Simulation summary

| Compound | Space group | Theory | Remark | K/μ | Compressional wave velocity [km s⁻¹] | Transverse acoustic velocity [km s⁻¹] | Debye sound velocity v_D [km s⁻¹] | Debye temperature (Θ_D) [K] | κ_min [W m⁻¹ K⁻¹] |
|---|---|---|---|---|---|---|---|---|---|
| Ca2Pt3AgGa4 | P-4m2 | r²SCAN | metallic, and in good metals electrons carry most of the heat | 5.52 | 3.72 | 1.42 | 1.61 | 179 | 0.51 |
| V7Ge | I4/mmm | r²SCAN | metallic, and in good metals electrons carry most of the heat | 2.49 | 6.11 | 3.13 | 3.50 | 438 | 1.2 |
| Ba2HfZrN4 | P4mm | r²SCAN | - | 2.50 | 4.94 | 2.52 | 2.83 | 321 | 0.81 |
| CaYZn2Al2 | P-3m1 | r²SCAN | metallic, and in good metals electrons carry most of the heat | 1.26 | 5.37 | 3.33 | 3.67 | 393 | 0.87 |
| ordered Ba0.25Ca0.75Se | P4/mmm | r²SCAN+rVV10 | - | 1.57 | 4.66 | 2.73 | 3.03 | 294 | 0.60 |
| CrIr2Al8 | Immm | r²SCAN | metallic, and in good metals electrons carry most of the heat | 1.52 | 6.39 | 3.78 | 4.19 | 508 | 1.3 |
| Sr3MgGa | Cmcm | r²SCAN | metallic, and in good metals electrons carry most of the heat | 1.43 | 3.52 | 2.12 | 2.34 | 210 | 0.39 |
| Zr3Pd2Si4 | C2/m | r²SCAN | metallic, and in good metals electrons carry most of the heat | 2.38 | 6.12 | 3.18 | 3.55 | 415 | 1.1 |
| ordered Ga0.5Al0.5Bi | R3m | r²SCAN+rVV10 | metallic, and in good metals electrons carry most of the heat | 1.80 | 3.44 | 1.94 | 2.16 | 203 | 0.41 |
| Sr3CaP3 | P213 | r²SCAN+rVV10 | metallic, and in good metals electrons carry most of the heat | 1.96 | 4.69 | 2.59 | 2.88 | 287 | 0.61 |
| beta-In(IO3)3 | - | r²SCAN+rVV10 | - | 2.05 | 3.54 | 1.92 | 2.14 | 260 | 0.68 |
| Zr4CoGa12 | Im-3m | r²SCAN | metallic, and in good metals electrons carry most of the heat | 2.00 | 5.06 | 2.77 | 3.09 | 362 | 0.91 |